Computed values

Q: What does HSE06 give for Si migration by the interstitial mechanism in ZnS (F-43m) (zinc-blende, charge 0) (remark: At the highest saddle the closed shell isn't the lowest electronic state)?
A: The migration barrier for 3D diffusion is 0.73 eV.

Q: What does r2SCAN give for Mn hopping between interstitial positions in zircon-type hafnium orthosilicate (I41/amd, no. 141) (q=+3, unpaired electrons: 4)?
A: The migration energy along [0 0 1] is 0.72 eV and the upper-bound migration barrier for 3D percolation is 1.75 eV.